Calculated properties

| crystal | space group | functional | volume at 300 K with vibrations by a learned potential [Å³ per atom] |
|---|---|---|---|
| TiP2 | Pnma | a learned potential, at 300 K with vibrations, on a structure that the potential relaxed and DFT didn't | 14.21 |
| LuFeB2 | Pnma | a learned potential, at 300 K with vibrations, on a structure that the potential relaxed and DFT didn't | 11.09 |